DFT results

Q: What does r2SCAN give for AgAl2OCl5 (Pbca)?
A: The energy above the hull (EAH) is 4 meV atom⁻¹, the cohesion energy is 3.98 eV/atom and the D_calc is 2.59 g/cc.

Task: estimate the r2SCAN+rVV10 result for Y₄BiP₂ (No. 63).
Answer: energy above the hull (EAH) 14 meV atom⁻¹, cohesion energy 5.29 eV/atom, D_calc 5.67 g/cc and formation energy with SOC -1.419 eV/atom

Q: What does r2SCAN give for beta-Dy₂B₄O₉ (remark: 4f levels left out)?
A: The energy above the hull (EAH) is 17 meV atom⁻¹ and the D_calc is 6.21 g/cc.

Task: estimate the r2SCAN+U result for K3Ni(CO3)(PO4) (Pmmn).
Answer: energy above the hull (EAH) 0.0 meV atom⁻¹ and D_calc 3.11 g/cc

Q: What does r2SCAN+rVV10 give for SbAsTe₃ (No. 62)?
A: The energy above the hull (EAH) is 31 meV atom⁻¹, the cohesion energy is 2.71 eV/atom, the D_calc is 5.98 g/cc and the formation energy with SOC is -0.030 eV/atom.

Q: What does r2SCAN give for NaLiOsCl₆ (No. 163)?
A: The energy above the hull (EAH) is 10 meV atom⁻¹, the cohesion energy is 3.33 eV/atom, the D_calc is 3.46 g/cc and the formation energy with SOC is -1.283 eV/atom.

Q: What does r2SCAN+rVV10 give for RbAgPuS3 (Cmcm)?
A: The energy above the hull (EAH) is 0.0 meV atom⁻¹, the cohesion energy is 4.24 eV/atom, the D_calc is 5.79 g/cc and the formation energy with SOC is -1.423 eV/atom.

Q: What does r2SCAN+rVV10 give for Cs₃Er₂NpS₆ (No. 12) (remark: 4f levels left out)?
A: The energy above the hull (EAH) is 6 meV atom⁻¹, the D_calc is 5.59 g/cc and the net magnetic moment excluding 4f moments is 0.00 μB per formula unit.

Task: estimate the r2SCAN+U+rVV10 result for CsBiVI₆ (No. 149).
Answer: energy above the hull (EAH) 65 meV atom⁻¹, D_calc 4.46 g/cc and formation energy with SOC -0.798 eV/atom

Q: What does r2SCAN+rVV10 give for Cs₃HoSc₂Te₆ (No. 12) (remark: 4f levels left out)?
A: The energy above the hull (EAH) is 6 meV atom⁻¹, the D_calc is 5.39 g/cc and the formation energy with SOC is -1.524 eV/atom.

Task: estimate the r2SCAN result for Ga₂SbP (No. 122).
Answer: energy above the hull (EAH) 37 meV atom⁻¹, cohesion energy 3.25 eV/atom, D_calc 5.03 g/cc and formation energy with SOC -0.343 eV/atom

Task: estimate the r2SCAN result for PmSmTb₂N₄ (No. 10) (remark: 4f levels left out).
Answer: energy above the hull (EAH) 9 meV atom⁻¹ and D_calc 8.87 g/cc